P-4m2 AlInAs2(112) [zincblende (110)] on F-43m CdSe(110), fit 2; r2SCAN+rVV10 (remark: not checked against measurements); valence band offset ΔE_v (positive if lower in the substrate) 0.55 eV; conduction band offset ΔE_c (positive if lower in the substrate) 0.76 eV
BaSr2Ti2O7 in I4/mmm, No. 139, hole carriers; r2SCAN+SOC; thermopower at 600 K for a doping level of 1e+18 cm⁻³ 772 μV K⁻¹; thermopower at 600 K for a doping level of 1e+19 cm⁻³ 574 μV K⁻¹; thermopower at 600 K for a doping level of 1e+20 cm⁻³ 380 μV K⁻¹; thermopower at 600 K for a doping level of 1e+21 cm⁻³ 210 μV K⁻¹
YbHgSn in P63mc, (0001) surface, ending in half a plane of Yb over Sn; DFT-r2SCAN; vacuum work function 2.96 eV
SrAg3Se3 in R-3; r2SCAN+rVV10; plasma frequency 2.17 eV; rms band velocity at the Fermi level 2.62 ×10⁵ m/s; interconnect figure of merit ρλ 30.3 ×10⁻¹⁶ Ω m²; minimum plasma frequency 2.03 eV; maximum plasma frequency 2.24 eV; best-axis ρλ 28.8 ×10⁻¹⁶ Ω m²